| crystal | symmetry | system | method | remark | result | observed |
|---|---|---|---|---|---|---|
| PdY | Cmcm, orthorhombic | keeping the YNi lattice | HSE06 hybrid DFT | doubtful: it relaxed to a cell whose proportions differ from the given one's by over 8% | lowest optical phonon at the zone centre (negative if imaginary) 98.17 cm⁻¹ | - |
| FeCsF₆ | R3̄m, rhombohedral | keeping the CsOsF₆ lattice | DFT (PBEsol) | - | lowest optical phonon at the zone centre (negative if imaginary) 18.62 cm⁻¹ | - |
| palmierite-type Nb₂Ba₃O₈ | R3̄m, rhombohedral | -2.4% (0001) biaxial strain | DFT (PBEsol) | - | lowest optical phonon at the zone centre (negative if imaginary) -45.25 cm⁻¹; mean electronic relative permittivity 3.972; long-wavelength refractive index (mean over directions) 1.993; birefringence (extraordinary less ordinary index) 0.030 | - |
| GaV₄Ge | P4/mmm, tetragonal | -2% (001) biaxial strain | DFT (PBEsol) | - | lowest optical phonon at the zone centre (negative if imaginary) 140.5 cm⁻¹ | - |
| O1-NiO2 | P-3m1 | +1.5% shear strain between [11-20] and [0001] | LDA+U | doubtful: it relaxed to a cell whose proportions differ from the given one's by over 8% | lowest optical phonon at the zone centre (negative if imaginary) 552.4 cm⁻¹ | - |
| alpha-VSr₂O₄ | - | - | MACE-MPA-0 (machine-learned potential) | - | lowest optical phonon at the zone centre (negative if imaginary) 94.61 cm⁻¹ | - |
| AlB₆N₄P₃ | R3m, rhombohedral | +3% (0001) biaxial strain, out-of-plane dimension fixed | r2SCAN meta-GGA | - | lowest optical phonon at the zone centre (negative if imaginary) 104.1 cm⁻¹ | - |
| Ga₃V₂ | C2/m, monoclinic | - | r2SCAN meta-GGA | - | lowest optical phonon at the zone centre (negative if imaginary) 118.3 cm⁻¹ | - |
| GaFe₅ | Cmmm, orthorhombic | - | HSE06 hybrid DFT | - | lowest optical phonon at the zone centre (negative if imaginary) 88.28 cm⁻¹ | - |
| AuRh₂Zr | P4/mmm, tetragonal | - | r2SCAN meta-GGA | - | lowest optical phonon at the zone centre (negative if imaginary) 120.8 cm⁻¹ | - |
| Pd₃Mg₂As | R3̄m, rhombohedral | - | SevenNet-0 (machine-learned potential) | - | lowest optical phonon at the zone centre (negative if imaginary) -46.47 cm⁻¹ | - |
| SrCsH₃ | Pm3̄m, cubic | +2% [001] uniaxial strain | DFT (PBEsol) | - | lowest optical phonon at the zone centre (negative if imaginary) 60.79 cm⁻¹; mean electronic relative permittivity 3.422; long-wavelength refractive index (mean over directions) 1.850; birefringence (extraordinary less ordinary index) 0.003 | - |
| ReRh2 | Immm | - | r2SCAN meta-GGA | - | lowest optical phonon at the zone centre (negative if imaginary) 133.9 cm⁻¹ | - |
| Y₄GeO₈ | C2/m, monoclinic | - | r2SCAN meta-GGA | - | lowest optical phonon at the zone centre (negative if imaginary) -222.8 cm⁻¹; mean electronic relative permittivity 3.811; long-wavelength refractive index (mean over directions) 1.952 | Y4GeO8 (phase not stated): refractive index = 1.887 |
| AlB₃P₂Sb₂ | Cmm2, orthorhombic | - | HSE06 hybrid DFT | - | lowest optical phonon at the zone centre (negative if imaginary) 111.6 cm⁻¹ | - |
| Cs₃H₂F | Immm, orthorhombic | under an applied pressure of 1.5 GPa | DFT (PBEsol) | - | lowest optical phonon at the zone centre (negative if imaginary) 44.50 cm⁻¹ | - |
| In7P3As3Sb | R3m | - | r2SCAN meta-GGA | metallic, and in good metals electrons carry most of the heat; the lattice part leaves out scattering by electrons, so may be too high | lowest optical phonon at the zone centre (negative if imaginary) 24.99 cm⁻¹; mean lattice thermal conductivity at 300 K 13.32 W/(m K); lattice thermal conductivity across the c axis at 300 K 14.45 W/(m K); lattice thermal conductivity along the c axis at 300 K 11.08 W/(m K); mean lattice thermal conductivity at 300 K with a single isotope of each element 13.36 W/(m K) | - |
| GaCuPd₄As | P4/mmm, tetragonal | - | HSE06 hybrid DFT | - | lowest optical phonon at the zone centre (negative if imaginary) 86.91 cm⁻¹ | - |
| Cs2LaBiS4 | P2/m | - | DFT (PBEsol) | - | lowest optical phonon at the zone centre (negative if imaginary) 32.16 cm⁻¹; mean electronic relative permittivity 6.180; long-wavelength refractive index (mean over directions) 2.486 | - |
| Ba₂SbBr | P4/mmm, tetragonal | - | AM05 | - | lowest optical phonon at the zone centre (negative if imaginary) 28.60 cm⁻¹ | - |
| HfMnF₆ | Fm3̄m, cubic | - | DFT (PBEsol) | - | lowest optical phonon at the zone centre (negative if imaginary) 15.50 cm⁻¹ | - |
| GaCo₂Sc₃ | P4/mmm, tetragonal | - | HSE03 | doubtful | lowest optical phonon at the zone centre (negative if imaginary) 116.7 cm⁻¹ | - |
| MnRh2Ga | Fm-3m | - | DFT (PBEsol) | - | lowest optical phonon at the zone centre (negative if imaginary) 190.1 cm⁻¹ | - |
| Sn₄HgS₅ | R3̄m, rhombohedral | - | r2SCAN meta-GGA | doubtful: differences from other cells or methods may come from unequal k-meshes, smearings or other settings | lowest optical phonon at the zone centre (negative if imaginary) -38.08 cm⁻¹ | - |